DFT results

| Compound | Space group | System | Method | Remark | Result | lab value |
|---|---|---|---|---|---|---|
| glassy Hf–Si–O–N (30 at.% Hf, 8.5 at.% Si, 30.8 at.% O and 30.8 at.% N) | - | - | r2SCAN+rVV10 | a learned potential made the glass | vibrational entropy S_vib at room temperature 2.27 k_B per atom; zero-point vibrational energy (ZPVE) 76.5 meV atom⁻¹ | - |
| In2Se3 | R-3c | - | r2SCAN+rVV10 | - | vibrational entropy S_vib at T = 50 K 31.0 J/(mol K); vibrational entropy S_vib at T = 100 K 82.0 J/(mol K); vibrational entropy S_vib at T = 200 K 155.0 J/(mol K); vibrational entropy S_vib at T = 298 K 202.5 J/(mol K); vibrational entropy S_vib at T = 600 K 288.0 J/(mol K); vibrational entropy S_vib at T = 1000 K 351.0 J/(mol K) | In2Se3 (hexagonal): standard entropy 201.3 J/(mol K) (298 K) |
| Co6IrPt | P4/mmm | - | PBEsol+DMFT | - | Sommerfeld coefficient γ 98.72 mJ/(mol K²) | - |
| CrPt4 | P-1 | -3.6% biaxial strain in (100), no Poisson relaxation | PBEsol+DMFT | - | Sommerfeld coefficient γ 19.070 mJ/(mol K²) | - |
| ThCr2Si2-type YIr2Si2 | - | - | r2SCAN | - | CV,m at 50 K 27.0 J/(mol K); CV,m at 100 K 62.5 J/(mol K); CV,m at 200 K 97.5 J/(mol K); CV,m at 298 K 110.5 J/(mol K); CV,m at 600 K 121.0 J/(mol K); CV,m at 1000 K 123.5 J/(mol K) | - |
| ThAuSi | P-6m2 | - | r2SCAN | - | hull distance 0.0 meV atom⁻¹; atomisation energy per atom 5.53 eV/atom; total DOS at the Fermi energy 0.76 per eV per atom; bare electronic specific heat coefficient γ 5.40 mJ/(mol K²); mass per unit volume 11.36 g/cm³; E_form (SOC) -0.893 eV/atom | - |
| half-Heusler ErAuPb | - | - | r2SCAN | - | vibrational entropy S_vib at T = 50 K 24.9 J/(mol K); vibrational entropy S_vib at T = 100 K 62.4 J/(mol K); vibrational entropy S_vib at T = 200 K 109.8 J/(mol K); vibrational entropy S_vib at T = 298 K 138.6 J/(mol K); vibrational entropy S_vib at T = 600 K 190.5 J/(mol K); vibrational entropy S_vib at T = 1000 K 228.6 J/(mol K) | - |
| Cs2B6H6 | Fm-3m | - | r2SCAN | - | CV,m at 50 K 60 J/(mol K); CV,m at 100 K 87 J/(mol K); CV,m at 200 K 122 J/(mol K); CV,m at 298 K 165 J/(mol K); CV,m at 600 K 251 J/(mol K); CV,m at 1000 K 295 J/(mol K) | - |
| MoWSi4 | Cmmm | - | PBEsol+DMFT | - | Sommerfeld coefficient γ 1.068 mJ/(mol K²) | - |
| TlPt2Se3 | P-3m1 | - | r2SCAN | - | vibrational entropy S_vib at T = 50 K 43.8 J/(mol K); vibrational entropy S_vib at T = 100 K 102.0 J/(mol K); vibrational entropy S_vib at T = 200 K 187.2 J/(mol K); vibrational entropy S_vib at T = 298 K 243.0 J/(mol K); vibrational entropy S_vib at T = 600 K 345.0 J/(mol K); vibrational entropy S_vib at T = 1000 K 421.2 J/(mol K) | - |
| Sr11Ga4Sn3 | Fm-3m | - | r2SCAN | - | hull distance 16 meV atom⁻¹; atomisation energy per atom 2.86 eV/atom; total DOS at the Fermi energy 0.41 per eV per atom; bare electronic specific heat coefficient γ 17.3 mJ/(mol K²); mass per unit volume 4.16 g/cm³; E_form (SOC) -0.591 eV/atom | - |
| Sc3Ni2Os4 | I41/amd | - | r2SCAN, harmonic | - | upper bound over lower bound of the lowest forbidden phonon frequency range (DFT-r2SCAN, 1 if there is none) 1.02; phonon zero-point energy computed with the r2SCAN functional 31.0 meV atom⁻¹; DFT (r2SCAN) vibrational entropy at T = 298 K 297.9 J/(mol K) | - |